Calculated properties

Crystal, Space group, Case, Theory, Remark, Result
In7Pb5, Pmm2, +1.5% biaxial strain in the (001) plane, PET-MAD-S 1.6 (machine-learned potential), doubtful: it relaxed to a cell whose proportions differ from the given one's by over 8%, E_strain 0.771 meV/atom; average in-plane stress (tensile positive) 0.314 GPa
Br3CoK, No. 194, FM ordering, PBEsol+SOC, -, mean density of states in a window of roughly ±0.2 eV centred on E_F 0.881 states/eV per atom; maximum atom-resolved spin moment 2.397 μB; maximum absolute local orbital moment 0.283 μB
Y4InTe2Se, P2/m, -, r2SCAN+rVV10, -, mean atomic volume 28.0 Å^3/atom
monolayer BiOBr in contact with TaN(100), -, -, r2SCAN+rVV10, -, equilibrium interlayer distance d_eq 2.84 Å; work function Φ of the contact 3.05 eV; vacuum level change (sheet-covered minus bare surface) 1.04 eV